| Compound | Space group | Case | Theory | Remark | Result | measured |
|---|---|---|---|---|---|---|
| rubidium niobate | P4mm | H interstitial defect (H_i) | r2SCAN with HSE06 band edges | - | (+/0) level's depth below the conduction band minimum 0.01 eV | - |
| rutile SnO2 | P42/mnm | Sb on Sn's site | r2SCAN with HSE06 band edges | further charges may be stable | (+/0) level's depth below the conduction band minimum 0.02 eV | SnO2 (rutile, P42/mnm): defect level below the conduction band 0.034 eV (for Sb, donor, donor density 9.2e15 cm-3) |
| Ba2InTaO6 | Fm-3m | In vacancy | hybrid DFT (HSE06) | - | (3+/2+) level's depth below the conduction band minimum 4.87 eV | - |
| YWN3 | C2/c | Mg on Y's site, site 4e at 0 0.09 0.25 | hybrid DFT (HSE06) | - | (+/0) level's depth below the conduction band minimum 3.03 eV; (0/-) level's depth below the conduction band minimum 3.03 eV | - |
| Zn3InGaO6 | R3m | Fe at the Zn position (Fe_Zn), Wyckoff site 3a, x = 0, y = 0, z = 0.12 | r2SCAN with HSE06 band edges | further charges may be stable | (2+/+) level's depth below the conduction band minimum 2.51 eV | - |
| Sr2Bi2O2Se3 | C2/m | O on Se's site, site 4i at 0.37 0 0.29 | r2SCAN with HSE06 band edges | further charges may be stable | (2+/0) level's depth below the conduction band minimum 1.67 eV; (0/2-) level relative to the valence band maximum 1.29 eV; (0/2-) level's depth below the conduction band minimum 0.40 eV | - |
| Ag2MgGeO4 | I-4 | Al at the Mg position (Al_Mg) | r2SCAN with HSE06 band edges | further charges may be stable | (+/0) level's depth below the conduction band minimum 0.05 eV | - |